When Mg3Cd3Se5Te (space group No. 156) ([0001] axis strained uniaxially by -1.6%) is calculated with DFT-r2SCAN, the strain energy is 1.260 meV atom⁻¹ and the axial stress under uniaxial loading (tensile positive) is -0.867 GPa.
When corundum-type gallium(III) oxide ((10-10) in-plane biaxial strain of +2.4%, no out-of-plane cell relaxation) is calculated with DFT-r2SCAN, the strain energy is 16.96 meV atom⁻¹ and the mean in-plane normal stress in the tension-positive convention is 11.31 GPa.
We ran rigid-ion Morse (force field) on rutile germania ([110] axis strained uniaxially by +1%) and found that its strain energy is 1.244 meV atom⁻¹ and its axial stress under uniaxial loading (tensile positive) is 4.187 GPa.
When Ta4AlW5 (space group No. 123) (biaxially strained by +2.4% in the (100) plane) is calculated with MACE-MPA-0 (machine-learned potential), the strain energy is 22.89 meV atom⁻¹ and the mean in-plane normal stress in the tension-positive convention is 8.788 GPa.